DFT results

When interstitial H in BaSrO2 [R-3m] is calculated with HSE06, the (1−/1+) CTL above the VBM is 3.21 eV and the (1−/1+) CTL below the CBM is 0.79 eV. When Ca_Sn in Ca2SnO4 [Imma] is calculated with r2SCAN with HSE06 band edges (remark: further charges may be stable), the (2−/1−) CTL above the VBM is 1.74 eV and the (2−/1−) CTL below the CBM is 2.00 eV. We ran PBE0 on the Vac_O–Zr_La center in hexagonal La2O3 and found that its (2+/3+) CTL above the VBM is 4.42 eV and its (1+/2+) CTL above the VBM is 4.50 eV. We ran r2SCAN+rVV10 with HSE06 band edges on H_i in Mg3CdTe4 [P-43m] and found that its (1−/1+) CTL above the VBM is 1.29 eV and its (1−/1+) CTL below the CBM is 1.46 eV. When Vac_P in ZnIn2SnP4 [I-42m] is calculated with r2SCAN with HSE06 band edges, the (0/1+) CTL above the VBM is 0.75 eV, the donor ionization energy (0/1+) is 0.71 eV, the acceptor ionization energy (1−/0) is 0.86 eV and the (1−/0) CTL below the CBM is 0.60 eV. When P_Ge in 4H-Ge (crystallographic site 4f, x/a = 1/3, y/b = 2/3, z/c = 0.16) is calculated with HSE06, the (0/1+) CTL above the VBM is 0.57 eV and the donor ionization energy (0/1+) is 0.00 eV. Measurements on Ge (Fd-3m) find a defect level below the conduction band of 12 meV (for P, donor ground state). Measurements on Ge (phase not stated) find a defect level below the conduction band of 0.012 eV (for P, 50 to 200 K, donor, electrical measurement). When Ni_Ba in rhombohedral BaTiO3 [R3m] is calculated with DD-RSH-CAM, the (1+/2+) CTL above the VBM is 0.96 eV, the (1+/2+) CTL below the CBM is 4.26 eV, the (0/1+) CTL above the VBM is 1.15 eV, the donor ionization energy (0/1+) is 4.07 eV, the acceptor ionization energy (1−/0) is 4.90 eV and the (1−/0) CTL below the CBM is 0.32 eV. When F_S in Cd4BeS5 [I-4] (on the 8g position, fractional coordinates 0.08, 0.82, 0.79) is calculated with r2SCAN with HSE06 band edges (remark: further charges may be stable), the (1−/1+) CTL above the VBM is 1.93 eV and the (1−/1+) CTL below the CBM is 0.66 eV. We ran r2SCAN on the Vac_N–C_N center in beta-Si3N4 [P63/m] and found that its (0/2+) CTL above the VBM is 0.47 eV, its acceptor ionization energy (1−/0) is 2.85 eV, its (2−/1−) CTL above the VBM is 3.20 eV and its (3−/2−) CTL above the VBM is 4.90 eV. We ran HSE06 on I_Te in BaCaTe4 [P4/nbm] and found that its (0/1+) CTL above the VBM is 0.06 eV, its donor ionization energy (0/1+) is 0.79 eV, its acceptor ionization energy (1−/0) is 0.35 eV and its (1−/0) CTL below the CBM is 0.51 eV. We ran HSE06 on Mg_Ga in CuPt-ordered GaAlAs2 and found that its acceptor ionization energy (1−/0) is 0.04 eV and its (1−/0) CTL below the CBM is 1.67 eV. We ran HSE06 on holes trapped by the film itself in Al25Hf12.5O62.5 glass (avg. over sites) (remark: this method failed its lab check; a learned potential made the glass) and found that its (1+/2+) CTL above the VBM is 0.89 eV, its (1+/2+) CTL below the CBM is 4.84 eV, its (0/1+) CTL above the VBM is 0.83 eV, its donor ionization energy (0/1+) is 4.91 eV, its (0/2+) CTL above the VBM is 0.86 eV and its (0/2+) CTL below the CBM is 4.87 eV. We ran DD-RSH-CAM on Sc_W in ScWN3 [P21/m] and found that its (3−/1−) CTL above the VBM is 1.92 eV and its (3−/1−) CTL below the CBM is 0.98 eV. When B_Si in Si5O(PO4)6 [R-3] (multiplicity 6, Wyckoff letter c, fractional position 0, 0, 0.43) is calculated with HSE06 (remark: further charges may be stable), the acceptor ionization energy (1−/0) is 0.78 eV and the (1−/0) CTL below the CBM is 7.06 eV. We ran PBE0 on the N_i–Hf_Al center in wurtzite AlN and found that its (1+/2+) CTL above the VBM is 1.14 eV, its (0/1+) CTL above the VBM is 2.23 eV and its (2−/0) CTL above the VBM is 4.74 eV. When N_O in RbZn(HSeO3)2Cl [P2/c] (on the 4g position, fractional coordinates 0.25, 0.45, 0.12) is calculated with HSE06, the (0/1+) CTL above the VBM is 0.80 eV, the donor ionization energy (0/1+) is 5.10 eV, the acceptor ionization energy (1−/0) is 1.56 eV and the (1−/0) CTL below the CBM is 4.34 eV.